- KNa2As (potassium sodium arsenide) [Pmmn, No. 59]: r²SCAN+rVV10 unit cell volume (Z = 2) 232.5 Å³
- HfS2Se2Sn [P3m1, No. 156]: PBE+D3(BJ) unit-cell volume 142.4 Å³, number of atoms in the cell 6
- cubic O3SnSr [Pm-3m, No. 221]: PET-OMat-S (machine-learned potential) unit cell volume (Z = 1) 69.55 Å³, volume per atom 13.91 Å³
- PbSe2 (lead selenide) [I4/mcm, No. 140]: DFT-r2SCAN unit cell volume (12 atoms) 327.4 Å³
- CInSc2 MAX phase: DFT-PBEsol conventional cell volume 144.4 Å³, number of atoms in the cell 8
- YNi2Si2 (yttrium nickel silicide) [I4/mmm, No. 139]: DFT-r2SCAN volume of the unit cell (Z = 2) 148.0 Å³
- Rh2Ni3 [Immm]: DFT-r2SCAN unit cell volume (10 atoms) 120.9 Å³
- intermetallic TiMo2Al9 [Fmmm, No. 69]: DFT-r2SCAN cell volume (48 atoms) 722.2 Å³, volume per atom 15.05 Å³
- CSTl2V [P-6m2, No. 187]: DFT-PBEsol cell volume V (5 atoms) 96.88 Å³, volume per atom 19.38 Å³
- intermetallic TiAu2Al [Fm-3m, No. 225]: optB88-vdW volume of the conventional unit cell (16 atoms) 269.2 Å³
- SnCd4SeTe4 [I4/mmm]: DFT-r2SCAN unit cell volume 558.1 Å³, number of formula units Z 2
- 4H-Ge: MACE-MPA-0 (machine-learned potential) unit cell volume 188.0 Å³, number of atoms in the cell 8, volume per atom 23.50 Å³
- Hf3PtS6Se2 [C2/m, No. 12]: rev-vdW-DF2 unit cell volume (Z = 2) 520.3 Å³
- GaInAsSb [P3m1]: DFT (LDA) volume of the unit cell 110.5 Å³, number of formula units Z 1
- Pb3Sn2HgTe6 (lead tin mercury telluride) [C2/m, No. 12]: MACE-MPA-0 (machine-learned potential) unit cell volume 802.9 Å³, number of atoms in the cell 24, volume per atom 33.45 Å³
- isoferroplatinum (FePt3): WC (remark: not the ground state) unit cell volume (Z = 1) 57.81 Å³, volume per atom 14.45 Å³
- CsVO3 (cesium vanadium oxide) [Pbcm, No. 57]: DFT-r2SCAN conventional cell volume 388.0 Å³, number of atoms in the cell 20
- GeOSn [Cmcm, No. 63]: r²SCAN+rVV10 volume of the conventional unit cell 2937 Å³, number of formula units Z 52
- intermetallic FeCo2Ga4 [I4/mmm, No. 139]: DFT-r2SCAN (remark: doubtful) cell volume V (Z = 2) 185.4 Å³
- Br2F2K2Pd [Cmmm, No. 65]: r²SCAN+rVV10 volume of the conventional unit cell 324.5 Å³, number of formula units Z 2
- intermetallic Mg14ZnSn [P-6m2, No. 187]: DFT-r2SCAN unit cell volume 350.2 Å³, number of formula units Z 1
- ZrNbMoS5 (zirconium niobium molybdenum sulfide) [P-1, No. 2]: r²SCAN+rVV10 unit cell volume (16 atoms) 307.5 Å³
- In3AlP3As [Amm2]: PET-MAD-S 1.6 (machine-learned potential) volume of the conventional unit cell 399.6 Å³, number of atoms in the cell 16
- V2NiSi2 (vanadium nickel silicide) [P4/mbm, No. 127]: r²SCAN+rVV10 unit cell volume (Z = 2) 123.4 Å³
- As2MgSb2 [P4_12_12, No. 92]: DFT-r2SCAN volume of the unit cell (20 atoms) 544.8 Å³, volume per atom 27.24 Å³
- C2GeHf3 [P6_3/mmc, No. 194]: DFT-r2SCAN unit cell volume 176.9 Å³, number of formula units Z 2
- full-Heusler AuBa2Sb: DFT-HSE06 unit-cell volume (16 atoms) 566.9 Å³
- Ba2Ga5Ge3 [P-4m2]: DFT-r2SCAN cell volume V 229.3 Å³, number of formula units Z 1
- CHfMoN [P-6, No. 174]: MACE-MPA-0 (machine-learned potential) conventional cell volume (12 atoms) 142.4 Å³
- CoPdNi3 [Cm]: PET-OMat-S (machine-learned potential) volume of the conventional unit cell (10 atoms) 117.8 Å³
- Mg2Pt [C2/c]: HISS volume of the conventional unit cell 201.0 Å³, number of atoms in the cell 12
- NaPaO3 (sodium protactinium oxide) [R-3, No. 148]: r²SCAN+rVV10 cell volume V (hexagonal axes, Z = 6) 459.6 Å³